Calculated properties

GaAl in Cmmm | LDA | unit cell volume 66.90 Å³ | number of formula units Z 2
Sr16CoSc7W8O48 in P1 | r2SCAN+U | volume of the unit cell 1034 Å³ | number of formula units Z 1
NbWPt2 in Pmmm | PBEsol | unit cell volume 61.79 Å³ | number of formula units Z 1 | volume per atom 15.45 Å³
Ti8Nb2Os in C2/m | r2SCAN | unit cell volume (22 atoms) 371.4 Å³ | volume per atom 16.88 Å³
Ge3Sn in P-4m2 | GFN1-xTB (tight binding) | cell volume (4 atoms) 104.3 Å³
La2CrVO6 in P4/mmm | PBE | unit cell volume (10 atoms) 119.4 Å³
TlTaSe2 in P-6m2 | r2SCAN | unit cell volume 100.3 Å³ | number of atoms in the cell 4 | volume per atom 25.07 Å³
Cd4S3Se in P3m1 | revPBE+D3 | cell volume (8 atoms) 204.2 Å³ | volume per atom 25.52 Å³
WIr5Al4 in P4/mmm | r2SCAN+D3(BJ)-ATM | cell volume V (Z = 1) 135.9 Å³ | volume per atom 13.59 Å³
YV3O9 in C2221 | r2SCAN | unit-cell volume 757.6 Å³ | number of atoms in the cell 52
TiWAlC in P63mc | PET-OMat-S (machine-learned potential) | cell volume V (8 atoms) 108.0 Å³
TaSi3C3Sn in R3m | vdW-DF-cx | volume of the conventional unit cell (hexagonal axes) 322.6 Å³ | number of atoms in the cell 24
Au2In2PbSb in R3m | HSE06 | cell volume (hexagonal axes, Z = 3) 462.0 Å³
ScInS3 in Cmc21 | r2SCAN+rVV10 | unit cell volume (20 atoms) 465.8 Å³ | volume per atom 23.29 Å³
SrPt3O6 in Cmmm | vdW-DF | volume of the unit cell (20 atoms) 266.0 Å³
TaVCrRu in P4mm | optB88-vdW | conventional cell volume 56.49 Å³ | number of formula units Z 1
orthorhombic Cu2CdGeS4 | rev-vdW-DF2 | conventional cell volume (Z = 2) 320.3 Å³
V2MnGa in Immm | r2SCAN | volume of the conventional unit cell (Z = 2) 110.1 Å³
LaCrS3 in Pnma | PBE | unit cell volume 407.0 Å³ | number of formula units Z 4 | volume per atom 20.35 Å³
Sc3Zr3Ru3CuPt2 in Imm2 | HSE12s | unit-cell volume 412.2 Å³ | number of formula units Z 2
Rh3InSnSb in P-6m2 | r2SCAN | volume of the conventional unit cell (6 atoms) 116.7 Å³ | volume per atom 19.45 Å³
MgMn3STe3 in C2 | PET-OMat-S (machine-learned potential) (remark: doubtful) | unit cell volume 479.4 Å³ | number of formula units Z 2
K2PtAt6 in Fm-3m | r2SCAN+rVV10 | unit cell volume (Z = 4) 1479 Å³
LaY2Te4 in Cmcm | r2SCAN+rVV10 | cell volume 925.7 Å³ | number of atoms in the cell 28